compound & symmetry & case & functional & remark & result \\
\hline
Nb13Au3 & #38 & - & r2SCAN & - & niobium 4d occupation number per atom 4.3; EF-referenced center of mass of the occupied Nb 4d partial DOS -1.91 eV; gold 5d occupation number per atom 9.5; EF-referenced center of mass of the occupied Au 5d partial DOS -5.42 eV \\
BSeF & #160 & - & HSE06 & - & calculated minimum direct band gap 5.10 eV; calculated Eg^SOC 3.92 eV; calculated smallest same-k valence-to-conduction gap with SOC 4.97 eV \\
CuAg3In & #2 & - & r2SCAN & - & V/N 17.0 Å³/atom \\
scheelite-type rubidium perrhenate & - & - & r2SCAN & - & Pugh's ratio B/G 2.11; speed of longitudinal sound waves 2.72 km/s; sound velocity vT (shear mode) 1.47 km/s; average speed of sound 1.64 km/s; Debye temp. 183 K; lower limit of lattice thermal conductivity 0.45 W/(m K) \\
V5Pd & #12 & biaxially strained by -1.5% in the (001) plane & MEAM (force field) & doubtful: it relaxed to a cell whose proportions differ from the given one's by over 8% & strain energy Es 4.705 meV/atom; average in-plane normal stress (+ tensile, − compressive) -3.633 GPa \\
TlLaCdBr6 & #163 & - & r2SCAN+rVV10 & - & E_hull 83 meV/atom; atomisation energy per atom 3.38 eV per atom; mass per unit volume 4.78 g/cm^3; SOC-corrected formation energy -1.491 eV per atom \\
tetragonal AgAlS2(101)/orthorhombic SrSnO3(010) & - & - & r2SCAN+rVV10 with HSE06 band edges & - & valence-band edge of the film above that of the substrate 1.26 eV; conduction-band edge of the film above that of the substrate 0.88 eV \\
RbZnScF6 & Imma & - & r2SCAN+SOC & - & valence-band spin splitting 0.00 meV; spin-splitting parameter α of the valence band 0.00 eV Å; conduction-band spin splitting 0.00 meV; conduction band spin splitting parameter αc 0.00 eV Å \\
cobalt distannide & #140 & uniaxially strained by -2.25% along [001], zero transverse strain & r2SCAN & - & mean NN distance 2.687 Å; shortest Co nearest-neighbour distance 2.655 Å; maximum distance from Co to its first-shell neighbors 2.703 Å \\
TiOsCoGa & #216 & with the lattice vectors of TiFeCoGa & PBEsol & - & minimum optical phonon frequency ω_min at the Γ point (imaginary modes negative) 256.9 1/cm \\
BaAgIn2Sn & #107 & - & r2SCAN & - & absorptive part of the interband relative permittivity at 3 eV 13; absorptive part of the interband relative permittivity at 5 eV 3.8 \\
HgAsP & #5 & - & r2SCAN+rVV10 & - & elastic tensor component C11 103 GPa; elastic tensor component C12 8.8 GPa; elastic tensor component C13 34.6 GPa; elastic tensor component C22 107 GPa; elastic tensor component C23 8.6 GPa; elastic tensor component C33 34.4 GPa \\
Na3FeSc2Ir2O9 & #187 & - & r2SCAN & - & lowest energy among non-FM spin configurations, referenced to FM -328 meV per magnetic atom \\
tetragonal Sn(110)/tetragonal Zr2Ni(101) interface & - & - & r2SCAN+rVV10 & - & work of separation per unit area 3.10 J m-2; shortest interatomic distance across the interface 2.55 Å; work function difference (film minus the substrate) 0.962 eV \\
Ba2Au3Zn4Al & #115 & - & r2SCAN & - & energy width ΔE of the hyperbolic window 0.00 eV; absorptive part ε2 of the interband dielectric function averaged from 800 to 2500 nm 39 \\
SrEuAu2P2 & #44 & with the lattice vectors of SrCaAu2P2 & HSE06 & - & net magnetization 1.17 μB/atom \\
ScWO4 & Cmmm & - & PBEsol+SOC & - & density of states N(E) averaged over approximately EF ± 0.2 eV 0.349 states/eV per atom \\
YSi3O & #164 & temperature: 300 & Boltzmann equation in r2SCAN+rVV10 & - & average lattice thermal conductivity at room temperature from the Boltzmann transport equation with r2SCAN 21.89 W/(m K); κ_lat along the lowest-conductivity axis (T = 300 K, r2SCAN+rVV10) 10.93 W/(m K); lattice thermal conductivity anisotropy κ_max/κ_min at room temperature (dispersion-corrected r2SCAN) 2.5; average frequency-normalised phonon broadening at room temperature from r2SCAN including dispersion interactions 0.7 %; ratio of coherence conductivity κc to total lattice thermal conductivity κL at room temperature (BTE with the r2SCAN functional) 0.87 % \\
Cu3AsS4 & Pmn21 & interstitial Cu, in the growth that favours it most & r2SCAN with HSE06 band edges & - & defect formation energy ΔHD,q (q = +1, EF = EV) 1.13 eV; defect formation energy ΔHD,q (q = 0, EF = EV) 1.80 eV; defect formation energy ΔHD,q (q = -1, EF = EV) 2.57 eV \\
Pnma CaZrO3(001) on P42/mnm SnO2(100) & - & - & r2SCAN+rVV10 with HSE06 band edges & - & valence-band edge of the film above that of the substrate -0.340 eV; conduction-band edge of the film above that of the substrate 2.44 eV \\
SnS2 & Fd-3m & - & r2SCAN & - & rms displacement of S along one axis at 0 K 5.1 pm; rms displacement of S along one axis at room temperature 9.4 pm; rms displacement of Sn along one axis at 0 K 3.8 pm; rms displacement of Sn along one axis at room temperature 9.3 pm \\
Cs2TcOF5 & #107 & - & r2SCAN & - & valence-band hole effective mass within the ab plane 11 mₑ \\
lanthanum arsenate & #88 & - & r2SCAN & - & Pugh's ratio B/G 2.65; speed of longitudinal sound waves 5.99 km/s; sound velocity vT (shear mode) 3.00 km/s; average speed of sound 3.36 km/s; Debye temp. 422 K; lower limit of lattice thermal conductivity 1.2 W/(m K) \\
BiScS3 & #11 & T = 300 K & r2SCAN+rVV10 & - & lattice thermal conductivity κL of an individual 100 nm crystallite along the a axis 1.4 W/(m K); lattice thermal conductivity along the b axis within a single 100 nm grain 3.5 W/(m K); κL ∥ c (within one 100 nm grain) 1.1 W/(m K) \\
RbKLiAs & P21/m & - & r2SCAN & doubtful & mean clamped-ion dielectric constant 5.461; directionally averaged long-wavelength refractive index 2.337 \\
YSnGe2 & #123 & - & r2SCAN & - & ρ × λ (worst axis) 10.5 ×10⁻¹⁶ Ω m² \\
MoO2IBr & #9 & - & r2SCAN+rVV10 & - & E_form -1.33 eV per atom \\
LaSbTe & #129 & - & r2SCAN+rVV10 & - & density of states at the Fermi level 0.23 per eV per atom \\
Ti8NiRh3 & #123 & - & r2SCAN & - & R(450 nm) 53 %; R(550 nm) 63 %; R(633 nm) 60 %; R(650 nm) 59 % \\
ordered SnTe0.875Se0.125 & #160 & - & HSE06 & - & calculated band gap 0.00 eV \\
Mg2MnNbO6 & P1 & - & r2SCAN+U & - & elastic tensor component C45 -2.3 GPa; elastic tensor component C46 -1.2 GPa; elastic tensor component C56 -2.6 GPa \\
LaPt2ZnGa & #119 & - & r2SCAN & - & colour parameter L* 73; CIELAB a* 18; CIELAB b* 3; CIE 1976 a,b chroma 18 \\